Simulation summary

Crystal; Symmetry; System; Theory; Result
tetragonal Bi2OS2; P4/nmm; -; MACE-MPA-0+D3(BJ) (machine-learned potential); bulk modulus B_0 75 GPa
trigonal BaSr2Te3; P-3m1; conduction-band electrons; HSE06+SOC; "(S²σ/τ)_max at room temperature 10 ×10¹⁰ W/(m K² s); (S²σ/τ)_max at T = 600 K 27 ×10¹⁰ W/(m K² s); (S²σ/τ)_max at T = 900 K 47 ×10¹⁰ W/(m K² s)"